rhombohedral CuBiP2Se6 (No. 148) / r²SCAN+rVV10 shifted to the HSE06 gap / calculated onset above band gap 0.59 eV / onset of direct absorption at 10 per μm 2.60 eV / direct absorption at 589 nm 0.14 per μm / efficiency of an ideal solar cell 0.5 μm thick by direct absorption 12.8 %
hexagonal Zn3Rh2La (No. 191), +2% uniaxial strain along [1-100], other dimensions held / r2SCAN / lowest optical phonon at the zone centre (negative if imaginary) 83.71 cm⁻¹
tetragonal CdBeGe2P4 (No. 82) / r2SCAN / nearest neighbours (Be–P) 2.22 Å / nearest neighbours (Ge–P) 2.32 Å / nearest neighbours (Cd–P) 2.50 Å
Ba3AsN (Pnma) / r²SCAN+rVV10 / formation energy -1.0 eV/atom